At the r²SCAN+D4 level, C3H3S2I in Fmm2 shows a unit cell volume (36 atoms) of 721.4 Å³. At the r2SCAN level, Ag4HfBa in Cmmm shows a unit-cell volume of 589.7 Å³ and a number of atoms in the cell of 24. According to TM, full-Heusler AuBa2Sb has a unit cell volume (Z = 4) of 543.0 Å³. According to r2SCAN, Ti10Si7 in P-31m has a unit cell volume of 257.9 Å³ and a number of atoms in the cell of 17. According to r²SCAN+rVV10, NbTaTiC3 in P4mm has a unit cell volume (Z = 2) of 131.0 Å³. At the PBEsol level, Ti2Mo2CN in Imm2 shows a unit-cell volume (Z = 2) of 146.9 Å³. According to PBE, Ni4CuAl5 in C2/m has a unit cell volume (20 atoms) of 264.8 Å³. At the r2SCAN level, Be12SiB6 in P1 shows a cell volume V of 149.2 Å³ and a number of formula units Z of 1. According to r²SCAN0, RhSb3 (rhodium triantimonide) in Im-3 has a conventional cell volume (32 atoms) of 783.7 Å³. At the PBEsol level, Bi3O4Cl in C2/c shows a volume of the conventional unit cell (32 atoms) of 588.2 Å³ and a volume per atom of 18.38 Å³. At the r²SCANh level, Ruddlesden-Popper Sr2TiO4 in I4/mmm shows a volume of the conventional unit cell (14 atoms) of 189.0 Å³. At the r2SCAN level, Sr4Ba in R-3m shows a unit-cell volume (hexagonal axes) of 887.1 Å³ and a number of formula units Z of 3. According to PET-MAD-S 1.6 (machine-learned potential), Ga3InN3Sb in P3m1 has a cell volume of 133.0 Å³ and a number of atoms in the cell of 8. At the HSE06 level, YTi2Fe3 in P4/mmm shows a volume of the conventional unit cell (Z = 1) of 85.67 Å³. At the HSE06 level, α-mercurous molybdate in C2/c shows a volume of the unit cell (Z = 4) of 473.8 Å³. According to r2SCAN, Na4SiS4 (sodium orthothiosilicate) in P-421c has a conventional cell volume (Z = 2) of 397.1 Å³.